cubic CrMn2Fe (space group Fm-3m) | DFT-r2SCAN | magnetic moment: 4.02 μB/formula unit
orthorhombic VGaSi2 (space group Immm) | DFT-r2SCAN | magnetic moment: 0.00 μB/formula unit
orthorhombic AgBiSnS3 (space group Cmc2_1) | DFT-r2SCAN | magnetic moment: 0.00 μB/formula unit
pyrochlore Y2Ti2O7 | PBE0 | magnetic moment: 0.00 μB/formula unit